Calculated properties

compound	space group	method	result
C6H3N3O2S	P21/c	r2SCAN+rVV10	electrons per atom (filled shells, C 2p) 2.7; band centre from the valence band top (filled shells, C 2p) -4.59 eV; electrons per atom (filled shells, H 1s) 0.7; band centre from the valence band top (filled shells, H 1s) -5.25 eV; electrons per atom (filled shells, O 2p) 4.4; band centre from the valence band top (filled shells, O 2p) -3.00 eV
Mg5 P4 Rb2	Cmcm	DFT-r2SCAN	electrons per atom (filled shells, Rb 4p) 6.0; band centre from the valence band top (filled shells, Rb 4p) -11.31 eV; electrons per atom (filled shells, P 3p) 5.0; band centre from the valence band top (filled shells, P 3p) -1.49 eV